First-principles data

* W$_5$Ta$_3$ (space group Im-3m): PET-OMAD-S (machine-learned potential) frequency of the lowest Γ-point optical mode (negative values denote imaginary frequencies) 131.8 cm⁻¹, mean linear thermal expansivity at 300 K 5.690 ×10⁻⁶ K⁻¹, Grüneisen parameter at 300 K 1.756, constant-pressure heat capacity (Cp) at 300 K 192.88 J/(mol K), entropy at 298.15 K 281.04 J/(mol K)
* IrNiCa$_2$N$_2$ (space group P4$_2$/mnm): r2SCAN meta-GGA E_above_hull 0.0 meV atom⁻¹, cohesive energy per atom 5.03 eV per atom, density of states at the Fermi level 0.38 per eV per atom, band-structure Sommerfeld coefficient γ$_{band}$ 5.40 mJ/(mol K²), D$_{calc}$ 6.37 g cm⁻³, formation energy E$_f$ calculated with spin–orbit coupling (SOC) -0.775 eV per atom
* Sc2CuGe2 (space group P4/mbm): r2SCAN meta-GGA E_above_hull 93 meV atom⁻¹, cohesive energy per atom 4.63 eV per atom, density of states at the Fermi level 0.49 per eV per atom, band-structure Sommerfeld coefficient γ$_{band}$ 5.75 mJ/(mol K²), D$_{calc}$ 5.67 g cm⁻³
* Zr$_4$CSb$_2$N (space group P-3m1): r2SCAN meta-GGA E_above_hull 98 meV atom⁻¹, cohesive energy per atom 6.11 eV per atom, density of states at the Fermi level 0.45 per eV per atom, band-structure Sommerfeld coefficient γ$_{band}$ 8.40 mJ/(mol K²), D$_{calc}$ 7.41 g cm⁻³, formation energy E$_f$ calculated with spin–orbit coupling (SOC) -1.076 eV per atom
* BaPtAuBiSb (space group P21/m): r²SCAN+rVV10 E_above_hull 8 meV atom⁻¹, cohesive energy per atom 4.25 eV per atom, density of states at the Fermi level 0.33 per eV per atom, band-structure Sommerfeld coefficient γ$_{band}$ 3.90 mJ/(mol K²), D$_{calc}$ 11 g cm⁻³, formation energy E$_f$ calculated with spin–orbit coupling (SOC) -0.710 eV per atom
* ZrLuGe$_4$ (space group Amm2): r2SCAN meta-GGA E_above_hull 0.0 meV atom⁻¹, cohesive energy per atom 4.87 eV per atom, density of states at the Fermi level 0.27 per eV per atom, band-structure Sommerfeld coefficient γ$_{band}$ 3.78 mJ/(mol K²), D$_{calc}$ 8.08 g cm⁻³
* Cu$_3$ReV$_4$As$_4$ (space group I4mm): PBEsol+DMFT electronic specific-heat coefficient γ 24.98 mJ/(mol K²)
* Ni$_5$Co$_3$ (space group P2/m): r2SCAN meta-GGA E_above_hull 17 meV atom⁻¹, cohesive energy per atom 4.68 eV per atom, density of states at the Fermi level 0.89 per eV per atom, band-structure Sommerfeld coefficient γ$_{band}$ 16.72 mJ/(mol K²), D$_{calc}$ 9.22 g cm⁻³
* CaRu2SiAs (space group I4mm): r2SCAN meta-GGA E_above_hull 8 meV atom⁻¹, cohesive energy per atom 5.23 eV per atom, density of states at the Fermi level 0.55 per eV per atom, band-structure Sommerfeld coefficient γ$_{band}$ 6.45 mJ/(mol K²), D$_{calc}$ 6.62 g cm⁻³
* AlTa$_5$Ge$_2$ (space group I4/mcm): r2SCAN meta-GGA E_above_hull 0.0 meV atom⁻¹, cohesive energy per atom 6.80 eV per atom, density of states at the Fermi level 0.18 per eV per atom, band-structure Sommerfeld coefficient γ$_{band}$ 3.36 mJ/(mol K²), D$_{calc}$ 13.39 g cm⁻³, formation energy E$_f$ calculated with spin–orbit coupling (SOC) -0.426 eV per atom
* Co$_4$Mn$_4$GeSi$_3$ (space group Pm): r2SCAN meta-GGA E_above_hull 19 meV atom⁻¹, cohesive energy per atom 4.54 eV per atom, density of states at the Fermi level 0.17 per eV per atom, band-structure Sommerfeld coefficient γ$_{band}$ 4.9 mJ/(mol K²), D$_{calc}$ 6.92 g cm⁻³
* Al$_4$Mg$_4$Y$_5$ (space group I4/m): r2SCAN meta-GGA E_above_hull 62 meV atom⁻¹, cohesive energy per atom 3.50 eV per atom, density of states at the Fermi level 0.61 per eV per atom, band-structure Sommerfeld coefficient γ$_{band}$ 18.7 mJ/(mol K²), D$_{calc}$ 3.33 g cm⁻³